[r²SCAN+rVV10] Ca2EuAsCl3 (space group P4/mmm): absorptance averaged over the solar spectrum in the opaque limit = 84 %, fraction of daylight transmitted by a 10-nm-thick film = 79 %, width of the hyperbolic region = 0.00 eV, interband ε_2 averaged over 800–2500 nm = 1.6
[r²SCAN+rVV10] Sc2ZrTe4 (space group C2/m): absorptance averaged over the solar spectrum in the opaque limit = 63 %, fraction of daylight transmitted by a 10-nm-thick film = 46 %, width of the hyperbolic region = 0.00 eV, interband ε_2 averaged over 800–2500 nm = 16
[r2SCAN] SrRuGa3 (space group C2/m): absorptance averaged over the solar spectrum in the opaque limit = 52 %, fraction of daylight transmitted by a 10-nm-thick film = 22 %, width of the hyperbolic region = 0.00 eV, interband ε_2 averaged over 800–2500 nm = 15
[r2SCAN] DyAgGe (space group P-62m): absorptance averaged over the solar spectrum in the opaque limit = 51 %, fraction of daylight transmitted by a 10-nm-thick film = 24 %, width of the hyperbolic region = 0.00 eV, interband ε_2 averaged over 800–2500 nm = 18